formula & space group & method & quasiparticle weight at valence top & quasiparticle weight at conduction bottom \\
\hline
orthorhombic ZnCd$_2$O$_3$ & Imm2 & GW (G₀W₀@HSE06) & 0.75 & 0.82 \\
monoclinic BiAgO$_2$ & P2$_1$/m & GW (G₀W₀@r2SCAN) & 0.75 & 0.81 \\
Ag2GeSeS2 & Cmc21 & GW (G₀W₀@r2SCAN) & 0.75 & 0.78 \\